DFT results

rhombohedral Cs2Zr7CBr18 (space group R-3) by r²SCAN+rVV10 → calculated minimum direct band gap 0.47 eV
trigonal TlNpSnBr6 (space group P-31c) by r²SCAN+U → electric field gradient Vzz at Tl 0.70 ×10²¹ V/m², η of the EFG at Tl 0.00, electric field gradient Vzz at Sn 0.175 ×10²¹ V/m², η of the EFG at Sn 0.00, electric field gradient Vzz at Br -12.1 ×10²¹ V/m², η of the EFG at Br 0.63
monoclinic Fe3CoNi6 (space group P21/m), (010) face, film 8.0 angstroms in thickness by HSE06 hybrid DFT → work function 4.20 eV
orthorhombic Dy2PdGe6 (space group Cmce) by r2SCAN meta-GGA → Dy 5d orbital occupancy per atom 2.2, DOS-weighted average of E − EF over occupied Dy 5d states -2.84 eV, Pd 4d orbital occupancy per atom 9.2, DOS-weighted average of E − EF over occupied Pd 4d states -4.12 eV, Ge 4s orbital occupancy per atom 1.4, DOS-weighted average of E − EF over occupied Ge 4s states -8.87 eV